Simulation summary

CrMn2Fe (P4/mmm, #123) was studied in r²SCAN with spin–orbit coupling, where its spin magnetization equals 0.94 T.

Sr2VN3 (Cmce) was studied in r²SCAN, where its distance to the convex hull equals 0.0 meV per atom, its E_coh equals 5.13 eV atom⁻¹ and its crystallographic density Dx equals 4.62 g cm⁻³.

Within GGA-PBEsol, GePb2Te3 (C2/m, #12) (at the lattice parameters of GeSn2Te3) is found to have a lowest zone-center optical phonon frequency (negative if imaginary) of 54.55 1/cm.

Within r²SCAN+rVV10, K2AuAt (P21/m, #11) is found to have a smallest gold–gold separation d_min of 2.94 angstrom, a nearest-neighbour bond length d(K–Au) of 3.37 angstrom and a nearest-neighbour bond length d(K–At) of 3.47 angstrom.

CuAu(101) deposited on Pd2Si(10−11) (Fe2P type) was studied in r²SCAN+rVV10, where its separation work equals 2.28 J/m2, its Wad (capped at 2γ_metal) equals 2.28 J/m2, its wetting angle equals 52 degrees and its vertical distance across the interface equals 1.82 angstrom.

TiRh2 (Cmmm, #65) was studied in optB88-vdW, where its mean atomic volume equals 14.6 Å³/atom.

Within r²SCAN, BiHfTaO6 (P-31c, #163) is found to have a ratio of bulk to shear moduli (K/G) of 2.14, a longitudinal sound velocity of 5.21 km s⁻¹, a transverse sound velocity of 2.79 km s⁻¹, a mean sound velocity vm of 3.12 km s⁻¹, a Debye temperature TD of 388 K and a minimum lattice contribution to the thermal conductivity of 1.0 W/m·K.

NaPrCd2S4 (P-3m1, #164) was studied in r²SCAN (remark: 4f moments left out), where its magnetic moment equals 0.00 Bohr magnetons per atom.

Within r²SCAN, AgBiSiSe4 (P1, #1) (remark: doubtful) is found to have a me* of 0.89 m_e.

Within r²SCAN, YRu2Al2B (P4/mmm, #123) is found to have a ρ(300 K) of 26.0 μΩ·cm.

SrNiCuGa (R3m, #160) was studied in r²SCAN, where its free-carrier plasma frequency equals 5.52 eV, its root-mean-square Fermi velocity equals 6.90 ×10⁵ m/s, its resistivity–mean free path product (ρλ) equals 12.0 ×10⁻¹⁶ Ω m², its minimum unscreened plasma frequency equals 2.70 eV, its maximum plasma frequency equals 6.49 eV and its ρλ along the most favorable axis equals 8.96 ×10⁻¹⁶ Ω m².

the (10-11) Mn3C2 surface (R-3c, #167) (outermost layer Mn, subsurface C, Mn and C) was studied in r²SCAN, where its local magnetic moment of the topmost Mn atoms equals 2.90 μ_B.

NaTl4Np3S8 (R-3m, #166) was studied in HSE, where its calculated bandgap equals 0.00 eV.

the (110) rutile tin(IV) oxide surface (P42/mnm, #136) was studied in r²SCAN+U, where its VBM depth below vacuum equals 7.68 eV. In experiments on SnO2 (P42/mnm), the surface ionisation energy is 8.6 eV.

Within PET-OMat-S (machine-learned potential), InGaAlAs3 (P3m1, #156) is found to have a bulk modulus B of 57 GPa.

Within GGA-PBEsol, Cd7ZnS6Se2 (P3m1, #156) is found to have a hole eff. mass (directional harmonic avg.) of 0.367 m_e.

Within r²SCAN, FePt5Ag2 (I4/mmm, #139) is found to have an absorption cross section per particle volume (C_abs/V) for a small sphere immersed in water, 400 to 700 nm of 12 μm²/μm³ and an absorption cross section per particle volume (C_abs/V) for a small sphere immersed in water, 700 to 1350 nm of 3.1 μm²/μm³.

ordered CoGa0.5Al0.5 (Fm-3m, #225) was studied in r²SCAN, where its magnetic moment equals 0.00 Bohr magnetons per atom.

Within r²SCAN, Ca5MnP4 (Cm) is found to have a formation energy of -1.21 eV atom⁻¹.

Within r²SCAN, SrNi2In (Pmma, #51) is found to have a mean atomic volume of 19.9 Å³/atom.

Within r²SCAN, LiZnGeTaN4 (I-4) is found to have a formation energy of -0.69 eV atom⁻¹.

Within r²SCAN+D3(BJ), KSnP (R3m) (remark: doubtful: it includes the strain energy of another functional's geometry) is found to have a formation energy of -0.47 eV atom⁻¹.

Within r²SCAN+rVV10, amorphous Sb38Ge23S39 (remark: a learned potential made the glass; its conductivities tend to be high) is found to have a Cahill minimum lattice thermal conductivity at room temperature of 0.37 W/m·K, a high-temperature k_min from the Cahill model of 0.37 W/m·K, a longitudinal sound velocity of 2.88 km s⁻¹ and a vT of 1.61 km s⁻¹.

Within r²SCAN shifted to the HSE06 gap, Ca6N3H2Br (P-3m1, #164) is found to have a static refractive index n(0) of 2.14, a high-frequency relative permittivity of 4.58, an index of refraction n for 589 nm light of 2.26, a Δn(λ → ∞) of 0.058, a birefringence at 589 nm of 0.085 and a reciprocal dispersive power of 12.

ordered Rb2.5K0.5Bi (P-6m2, #187) was studied in r²SCAN+rVV10, where its 4p orbital population per Rb atom (occupied states) equals 6.0, its occupied Rb 4p band center relative to the valence band maximum equals -12.36 eV, its 3p orbital population per K atom (occupied states) equals 6.0, its occupied K 3p band center relative to the valence band maximum equals -15.00 eV, its 6s orbital population per Bi atom (occupied states) equals 1.8 and its occupied Bi 6s band center relative to the valence band maximum equals -9.01 eV.

Within r²SCAN with spin–orbit coupling, conduction-band electrons in LiTaO3 (lithium metatantalate) (Cmcm, #63) is found to have a peak thermoelectric power factor per relaxation time at room temperature for a thermopower magnitude of 100 μV/K or more of 8.1 ×10¹⁰ W/(m K² s).

The (110) surface of Cs24Pr7ScO24 (Cm) was studied in r²SCAN (remark: perhaps lowered by a distortion), where its γ_surf equals 0.22 J/m2.

Within SCAN, Ta4V6GeSi (P-3m1, #164) (ε_biax = +2% in the (0001) plane, all other strains zero) is found to have a N(E) within ~0.4 eV of EF of 1.093 states/eV per atom.

ordered Ta0.5Nb0.5Pd2 (Cmmm, #65) (under biaxial strain of +2% in the (001) plane) was studied in HSEsol, where its N(E) within ~0.2 eV of EF equals 0.353 states/eV per atom, its strain-induced change in total energy equals 16.94 meV per atom and its half-trace of the in-plane stress tensor (compression negative) equals 8.370 GPa.

a tetragonal RuO2(100)/cubic GaSb(110) stack was studied in r²SCAN+rVV10 (remark: this method failed a lab check: work of separation), where its ideal work of separation (W_sep) equals 1.19 J/m2.

Sr2CaRh4Sb3 (P-4m2) was studied in r²SCAN, where its CIELAB lightness L* equals 75, its colour parameter a* equals 2, its yellowness (b*) equals 8 and its C* (CIELAB color) equals 8.

Within r²SCAN+rVV10, amorphous Si58B24Ge18 oxide (remark: a learned potential made the glass; the cells have voids) is found to have a longitudinal sound velocity of 4.80 km s⁻¹ and a vT of 2.86 km s⁻¹.